First-principles data

Task: estimate the PBEsol result for Cs₂PdSe₂ (Immm, no. 71) (constrained to the Cs₂PdS₂ lattice).
Answer: lowest optical phonon at the zone centre (negative if imaginary) 38.55 cm⁻¹, mean electronic relative permittivity 7.055 and long-wavelength refractive index (mean over directions) 2.656

Q: What does r2SCAN+U give for SrCaV₂O₆ (Pmc2₁, no. 26)?
A: The calculated band gap is 0.23 eV.

Task: estimate the LDA result for beta-PbO2 (P42/mnm).
Answer: lattice constant a 4.936 Å and lattice constant c 3.390 Å
In the lab, it shows a = 4.91, c = 3.385 Å (β, rutile).

Q: What does r2SCAN shifted to the HSE06 gap give for Na₂LaPuO₆ (P2₁/c, no. 14)?
A: The refractive index at 589 nm (at 13° from a) is 2.23, the refractive index at 589 nm (at 22° from c) is 2.24 and the refractive index at 589 nm (along b) is 2.25.

Q: What does r2SCAN give for MnAu₈Zn₆ (R3̄, no. 148)?
A: The sizes of spin moments (with spin-orbit coupling, Mn) is 4.27 μB.

Q: What does r2SCAN with spin–orbit coupling give for Mo₂CoRh (Pmmm, no. 47)?
A: The orbital moments (spins along a, Co) is 0.053 μB.

Q: What does r2SCAN give for RbHSO₄ (P2₁/c, no. 14)?
A: The rms displacement along one axis at 298 K (Rb) is 0.158 Å, the rms displacement along one axis at 298 K (H) is 0.192 Å, the rms displacement along one axis at 298 K (S) is 0.135 Å and the rms displacement along one axis at 298 K (O) is 0.185 Å.

Task: estimate the r2SCAN result for C14 LuMg₂.
Answer: width of hyperbolic range 0.00 eV and mean interband ε2 from 800 to 2500 nm 43

Task: estimate the HSEsol result for the (110) surface of Sc4TiN5 (I4/mmm) (8.8 Å film).
Answer: calculated band gap 0.00 eV

Task: estimate the HSE06 result for Ba₂ScTaO₆ (P4/mmm, no. 123).
Answer: lattice constant a 5.837 Å, lattice constant c 4.094 Å, density 7.103 g/cm³ and mean distance to the nearest neighbour 2.180 Å

Task: estimate the r2SCAN result for Ru₆Co₈CuAg (P1, no. 1) (remark: doubtful: it includes the strain energy of another functional's geometry).
Answer: energy of mixing from Ru3Co4Ag and Ru3Co4Cu in the Cm structure 4.856 meV/atom

Q: What does PET-OMat-S (machine-learned potential) give for FeGa₂Te₄ (P4̄2m, no. 111) (remark: not the ground state)?
A: The volume is 31.1 Å³ per atom.